DFT results

At the rigid-ion Morse (force field) level, anatase-type SnO$_2$ shows a volume of the unit cell (12 atoms) of 158.7 Å³.

At the DFT (PBE) level, Rh$_2$Pt$_6$B (space group Fm$\bar{3}$m) shows a volume of the unit cell of 527.8 Å³, a number of formula units Z of 4 and a volume per atom of 14.66 Å³.

According to r²SCAN+rVV10, Li$_3$Se$_4$ (space group P1) has a unit cell volume (Z = 2) of 302.1 Å³.

According to DFT (PBE), In$_2$Al$_2$P$_3$As (space group R3m) has a cell volume V (hexagonal axes) of 581.0 Å³ and a number of atoms in the cell of 24.

According to DFT (PBEsol), ZrTiO$_4$ (space group R$\bar{3}$m) has a unit cell volume (hexagonal axes) of 179.8 Å³ and a number of atoms in the cell of 18.

At the hybrid DFT (HSE06) level, LuMg$_2$TaO$_6$ (space group R3) shows a volume of the conventional unit cell (hexagonal axes, Z = 3) of 343.8 Å³ and a volume per atom of 11.46 Å³.

At the vdW-DF3-opt2 level, In3SeS (space group P2/m) shows a unit cell volume of 259.3 Å³ and a number of atoms in the cell of 10.

According to DFT (r2SCAN), Fe$_3$NiSi$_4$ (space group R3) has a unit cell volume (hexagonal axes) of 259.4 Å³ and a number of atoms in the cell of 24.

According to HSE06+D3, TiS$_2$ (space group P$\bar{3}$m1) has a unit cell volume of 53.61 Å³ and a number of formula units Z of 1.

At the hybrid DFT (HSE06) level, KMgBi (space group P4/nmm) shows a unit cell volume (Z = 2) of 202.3 Å³ and a volume per atom of 33.71 Å³.

According to DFT (PBEsol), Na$_4$Ni$_7$O$_{16}$ (space group P$\bar{1}$) has a cell volume V of 295.9 Å³ and a number of formula units Z of 1.

At the DFT (PBE) level, Al$_8$P$_2$As$_3$Sb$_3$ (space group P3m1) shows a unit-cell volume of 403.3 Å³ and a number of formula units Z of 1.